Simulation summary

compound; space group; theory; remark; result
rhombohedral BiGaCl6; R-3, rhombohedral; SevenNet-0 (machine-learned potential); -; "conventional cell volume (hexagonal axes, Z = 3) 654.7 Å³; volume per atom 27.28 Å³"
CsCl-type ScRu; -; PBE; -; "cell volume 33.07 Å³; number of atoms in the cell 2"
monoclinic Mg6Hg4SeSTe8; Pm, monoclinic; PBEsol; -; "cell volume V (20 atoms) 639.4 Å³; volume per atom 31.97 Å³"
tetragonal CePt2Sn2; P4/nmm, tetragonal; r²SCAN; -; "volume of the conventional unit cell (10 atoms) 225.0 Å³; volume per atom 22.50 Å³"
Sr2OTe; P4/nmm; HSE06; -; volume of the unit cell (8 atoms) 217.4 Å³
tetragonal CuZn2GaTe4; I-42m, tetragonal; r²SCAN; -; "conventional cell volume (Z = 2) 446.7 Å³; volume per atom 27.92 Å³"
tetragonal Zr3Ag4Zn2; I4/mmm, tetragonal; r²SCAN; -; "conventional cell volume 327.6 Å³; number of formula units Z 2"
cubic BaSnO3; Pm-3m; WC; -; "unit cell volume (Z = 1) 71.77 Å³; volume per atom 14.35 Å³"
PbF2; Fm-3m; LAK; -; conventional cell volume (Z = 4) 214.2 Å³
rhombohedral Ti3NiS6; R-3, rhombohedral; GFN1-xTB (tight binding); doubtful: it relaxed to a cell whose proportions differ from the given one's by over 8%; "unit-cell volume (hexagonal axes) 511.5 Å³; number of formula units Z 3"
Y2Ni3B6; Cmmm; r²SCAN; -; conventional cell volume (22 atoms) 230.6 Å³
In2Ga3AsP4; Imm2; PBEsol; -; "conventional cell volume 452.5 Å³; number of formula units Z 2"
cubic CaPbF6; Fm-3m, cubic; SCAN+rVV10; -; "unit-cell volume 637.5 Å³; number of atoms in the cell 32"
orthorhombic Cr3CN2; Immm, orthorhombic; PBEsol; -; "volume of the conventional unit cell 99.48 Å³; number of atoms in the cell 12; volume per atom 8.290 Å³"
rutile TiO2; -; PET-OMAD-S+D3(BJ) (machine-learned potential); -; "cell volume V 60.94 Å³; number of atoms in the cell 6"
tetragonal TaO2H; P4/mmm, tetragonal; PBEsol; -; "unit cell volume 56.54 Å³; number of formula units Z 1"
Ag2Sn3Pb; Pn-3m; PBEsol; -; "conventional cell volume (Z = 2) 306.3 Å³; volume per atom 25.52 Å³"
orthorhombic In3AuP4; Pmmm, orthorhombic; PET-MAD-S 1.6 (machine-learned potential); -; "conventional cell volume 166.2 Å³; number of formula units Z 1"
AgSn2Bi3; P-3m1; r²SCAN+rVV10; -; "conventional cell volume 173.3 Å³; number of formula units Z 1"
rhombohedral NaScZr2N4; R-3m, rhombohedral; PBEsol; -; cell volume (hexagonal axes, Z = 3) 295.7 Å³
trigonal SnGe4C7; P3m1, trigonal; PET-MAD-S 1.6 (machine-learned potential); -; unit cell volume (12 atoms) 139.2 Å³
trigonal Si2C; P3m1, trigonal; LDA; -; "cell volume V (12 atoms) 147.2 Å³; volume per atom 12.27 Å³"
cubic PtAlGe; F-43m, cubic; HSE06; -; cell volume (Z = 4) 207.4 Å³
Ag4TaNb3O12; Im-3m; SevenNet-l3i5 (machine-learned potential); -; "volume of the conventional unit cell 518.1 Å³; number of formula units Z 2"
orthorhombic VMnIrRh; Pmmm, orthorhombic; PET-OMat-S (machine-learned potential); -; cell volume V (Z = 1) 53.64 Å³
Ba3FeSn2O9; P-3m1; r²SCAN+U; -; "unit cell volume 203.8 Å³; number of formula units Z 1"
monoclinic CaCr2O7; P21, monoclinic; r²SCAN; -; unit-cell volume (Z = 2) 379.2 Å³
orthorhombic Mg6ZnAlSbTe7; Pmn21, orthorhombic; r²SCAN+rVV10; -; "unit cell volume 1028 Å³; number of atoms in the cell 32"
monoclinic Ti2SSe3; Pm, monoclinic; r²SCAN+D3(BJ); -; "cell volume 127.1 Å³; number of formula units Z 1; volume per atom 21.19 Å³"
Ag2Zn2AlGaS6; P1; r²SCAN50; -; "unit cell volume (12 atoms) 248.8 Å³; volume per atom 20.73 Å³"
Cs2Fe4Se3S; Amm2; PBEsol; -; cell volume V (20 atoms) 400.9 Å³
cubic Hf4Fe7Ge6; Im-3m, cubic; PBE; -; "volume of the unit cell (Z = 2) 488.6 Å³; volume per atom 14.37 Å³"